First-principles data

| compound | space group | system | theory | remark | energy relative to the ferromagnetic start [meV per Mn atom] |
|---|---|---|---|---|---|
| Al3MnY3SiGe | P-6 | spins alternating (0001) planes | HISS | doubtful: it includes the strain energy of another functional's geometry | -320.4 |